Simulation summary

According to DFT-r2SCAN, ScTi2Fe9 (R-3m) has a plasma frequency of 3.25 eV, a rms Fermi velocity of 3.74 ×10⁵ m/s, a resistivity times mean free path of 18.8 ×10⁻¹⁶ Ω m², a lowest plasma frequency of 2.02 eV, a highest plasma frequency of 3.71 eV and a resistivity times mean free path along best axis of 14.6 ×10⁻¹⁶ Ω m².